Simulation summary

[r²SCAN] WMn₃Pd₁₂ in P4/mmm, no. 123: energy above the convex hull = 13 meV atom⁻¹, E_coh = 4.47 eV/atom, density of states at the Fermi level = 0.53 per eV per atom, bare electronic specific heat coefficient γ = 19.8 mJ/(mol K²), ρ_calc = 11.35 g/cm^3, E_form (SOC) = -0.284 eV/atom